Q: What does r2SCAN+rVV10 give for RbNaPb2As2 (P3m1)?
A: The average on-site force constant of Rb is 32 N/m, the average on-site force constant of Na is 25 N/m, the average on-site force constant of Pb is 95 N/m and the average on-site force constant of As is 98 N/m.

Q: What does r2SCAN+rVV10 give for InPd5Se2 (I4/mmm)?
A: The imaginary dielectric function ε_2 (interband only) at 0.5 eV is 33, the imaginary dielectric function ε_2 (interband only) at 0.75 eV is 23, the imaginary dielectric function ε_2 (interband only) at 1 eV is 27, the imaginary dielectric function ε_2 (interband only) at 1.25 eV is 36, the imaginary dielectric function ε_2 (interband only) at 1.5 eV is 34 and the imaginary dielectric function ε_2 (interband only) at 2 eV is 24.

Q: What does r2SCAN give for Tb3InN (Pm-3m)?
A: The 2p orbital population per N atom (occupied states) is 4.1 and the nitrogen 2p band centre (filled states only, Fermi level at zero) is -3.83 eV.

Task: estimate the r2SCAN+rVV10 result for C3BiH9 (P-1).
Answer: VB1–VB2 splitting 0.17 eV